r2SCAN run on Pb₁₃Rh₄Sr₃ [Pm3̄n, cubic] finished: mean Bader basin volume (Sr) = 19.9 Å³, mean Bader basin volume (Rh) = 22.1 Å³, mean Bader basin volume (Pb) = 29.3 Å³
r2SCAN+rVV10 run on a-Hf₂₃.₃Al₁₃.₇O₅₄.₈N₈.₂ (remark: a learned potential made the glass) finished: density = 7.868 g/cm³, Young's modulus = 172.241 GPa, mean coordination of the cations = 5.722, mean bond length = 2.037 Å, formation energy = -3.275 eV/atom
r2SCAN+U run on AlMn₃RbO₈ [Cm, monoclinic] finished: mean field temperature = 108 K, magnon bandwidth = 36 meV, slowest magnon speed = 0.78 km/s
r2SCAN run on PbPoMnO6 [P312], neutral O vacancy, 27-atom cell, from the pure elements finished: formation energy = 1.3 eV
PET-OMAD-S (machine-learned potential) run on ordered InP₀.₂₅Sb₀.₇₅ [Amm2, orthorhombic] finished: shear modulus (Hill average) = 20.54 GPa, Young's modulus (Hill average) = 53.80 GPa, Poisson's ratio (Hill average) = 0.310, Vickers hardness (empirical estimate) = 3.101 GPa, longitudinal speed of sound in a polycrystal = 3.671 km/s, transverse speed of sound in a polycrystal = 1.927 km/s
r2SCAN run on TaYBa₂O₆ [I4/m, tetragonal] finished: volume = 15 Å³ per atom
PET-OMat-S (machine-learned potential) run on Sn₄NbS₈Se₂ [P3̄m1, trigonal], Bi replacing Sn (Bi_{Sn}) (next to 3 S and 3 Se), 1 in every 16 substituted (remark: doubtful: it includes the strain energy of another functional's geometry) finished: substitution energy = 1.0 eV
r2SCAN run on Al₃Zr₂Mg [R3̄m, rhombohedral] finished: elastic constant (C11) = 225 GPa, elastic constant (C12) = 44.1 GPa, elastic constant (C13) = 47.7 GPa, elastic constant (C33) = 223 GPa, elastic constant (C44) = 92.6 GPa, elastic constant (C14) = -2.7 GPa